Calculated properties

ScY₃Te₈ in C2, #5 by r²SCAN → cell volume 722.9 Å³, number of atoms in the cell 24